Simulation summary

- AgSrBaSb [No. 216]: DFT (PBEsol) conventional cell volume (Z = 4) 517.1 Å³
- GaAlTe3 [Cc]: r2SCAN+rVV10 volume of the conventional unit cell 629.6 Å³, number of atoms in the cell 20, volume per atom 31.48 Å³
- Mg3GeSe4 [I-42m]: r2SCAN+D3(BJ) cell volume V 435.3 Å³, number of formula units Z 2, volume per atom 27.21 Å³
- InSn2Au [No. 139]: DFT (PBEsol) unit cell volume (Z = 2) 186.0 Å³
- CO2 [No. 136]: DFT-LDA unit cell volume 72.16 Å³, number of atoms in the cell 6
- Pb3S2Cl2 [No. 12]: r2SCAN+rVV10 unit-cell volume (Z = 2) 441.4 Å³
- cubic SnBaO3 [No. 221]: MACE-MPA-0 (machine-learned potential) cell volume V (5 atoms) 73.25 Å³
- GaAlBaTe4 [No. 111]: PBEsol+D3(BJ) unit cell volume 444.7 Å³, number of formula units Z 2, volume per atom 31.77 Å³
- cubic Li3Bi [Fm-3m]: DFT (PBE) volume of the unit cell (16 atoms) 304.1 Å³
- CuRu2 [No. 187]: r2SCAN meta-GGA cell volume (6 atoms) 78.91 Å³, volume per atom 13.15 Å³
- Al5Ga4 [No. 166]: r2SCAN meta-GGA unit cell volume (hexagonal axes, 27 atoms) 450.4 Å³
- Ti2In2O7 [No. 12]: HSE06 hybrid DFT unit cell volume (Z = 2) 299.9 Å³